{"compound": "monoclinic InSe", "space_group": "C2/m", "method": "r²SCAN+D3(BJ)", "unit cell volume [Å³]": 214.9, "number of formula units Z": 4}
{"compound": "ZrNbRu2Co2", "space_group": "Imm2", "method": "PET-OMat-S (machine-learned potential)", "unit cell volume (12 atoms) [Å³]": 176.0}
{"compound": "V2AlFe5", "space_group": "C222", "method": "r²SCAN", "remark": "doubtful", "unit cell volume (16 atoms) [Å³]": 197.8}
{"compound": "La2Pt8NiPd", "space_group": "P-6m2", "method": "r²SCAN+rVV10", "unit cell volume [Å³]": 215.7, "number of atoms in the cell": 12, "volume per atom [Å³]": 17.97}